LiCdInO3 in Imm2 by r2SCAN → computed Eg 1.39 eV
CsYO₂ in P6₃/mmc by r2SCANh → computed Eg 4.11 eV
AgP₂O₆ in Pmc2₁ by r2SCAN → total magnetic moment per atom 0.00 μB per atom
W₂SeTe₃ in Pm, nanosheet, 3 layers by optB88-vdW → energy of cleavage 0.46 J/m^2
3R-CaSi2 in R-3m, at 1 GPa by PBEsol → (V − V0)/V0 -1.471 %
GaBP₂ in R3m, +5.4% shear strain between [0001] and [1-100] by PBEsol → computed Eg 0.00 eV
FeF₃ in R3 by r2SCAN+U → maximum local magnetic moment 4.09 μ_B, saturation magnetization 0.00 T, energy by which FM order is favored over the best competing order -129 meV per magnetic atom [measured: FeF3 (R-3c): saturation magnetisation = 0.004 T (300 K, weak net moment of antiferromagnet); FeF3 (pyrochlore, Fd-3m): ordered moment = 3.32 μB (for Fe, neutron diffraction)]
NbS₂Cl₂ in C2/m by HSE06+D3 → formation energy -1.20 eV per atom
Si₂O₃Cl₂ in I2₁3 by r2SCAN → crystallographic density Dx 1.86 g cm⁻³, energy relative to competing phases 14 meV/atom, energy of cohesion 5.37 eV per atom
LiAlAsCl7 in P63mc by r2SCAN → crystallographic density Dx 2.03 g cm⁻³, energy relative to competing phases 37 meV/atom, energy of cohesion 3.16 eV per atom
V₃Co₃Ni₁₇P₆ in R3m by r2SCAN → charge-current spin polarization Pj (majority spin positive) 58 %, smallest principal plasma frequency 1.04 eV, maximum directional plasma frequency ωp,max 1.06 eV, ρλ product 50.3 10⁻¹⁶ Ω m², (ρλ)_min (best transport axis) 48.5 10⁻¹⁶ Ω m², resistivity–mean free path product along the least favorable axis 51.3 10⁻¹⁶ Ω m²
PtBr₂F in Immm by optB86b-vdW → crystallographic density Dx 6.97 g cm⁻³, energy relative to competing phases 67 meV/atom, electronic density of states at the Fermi level N(EF) 0.33 per eV per atom
K₂CuCrF₆ in Fm3̄m by r2SCAN+rVV10 → maximum local magnetic moment 2.48 μ_B, saturation magnetization 0.00 T, energy by which FM order is favored over the best competing order -1 meV per magnetic atom
Y₄CdAs₄S(112̄0) surface in R3m, 4.5 Å film by PBE → ⟨dNN⟩ 2.731 Å, height difference between the highest and lowest nuclei in the film 2.156 Å, shortest nearest-neighbor distance 2.524 Å
(HCl)(C6HO2Cl3) in P1 by r2SCAN+D4 → total magnetic moment per atom 0.00 μB per atom
clausthalite (PbSe), -2.4% biaxial strain in the (001) plane by PET-MAD-S 1.6 (machine-learned potential) → strain energy Es 14.20 meV/atom, average in-plane stress (tensile positive) -3.450 GPa
SrMgMn2O4 in I-42m by r2SCAN → maximum local magnetic moment 3.87 μ_B, saturation magnetization 0.00 T, energy by which FM order is favored over the best competing order -131 meV per magnetic atom
KNaAl₂Te₄ in P4/mcc by r2SCAN+rVV10 → V/N 30.1 Å3/atom
BeTe in F4̄3m, +1.6% biaxial strain in the (001) plane by GW (G0W0@PBE) → computed minimum direct band gap 4.532 eV [measured: unstrained BeTe (F-43m): smallest direct gap = 4.1 eV (298 K)]
CsPd₂Sb₂ in C2/m by r2SCAN → V/N 30.7 Å3/atom
CsSnS₃ in P1̄ by r2SCAN+rVV10 → crystallographic density Dx 3.82 g cm⁻³, energy relative to competing phases -13 meV/atom, energy of cohesion 3.57 eV per atom [measured: density = 3.78 g/cm³ (triclinic, single crystal, calculated from X-ray cell)]
Na₂AuIn in F4̄3m by r2SCAN → formation energy -0.29 eV per atom
PtGa₂Te₄ in I4/m by r2SCAN+rVV10 → frequency of the lowest Γ-point optical mode 68 cm⁻¹, frequency of the highest optical mode at the Γ point (LO–TO splitting included) 236 cm⁻¹, Pekar factor 1/ε∞ − 1/ε_0 0.0136
SrMg2N2 in P-3m1, start: r²SCAN by GW (G0W0@r2SCAN) → computed Eg 3.35 eV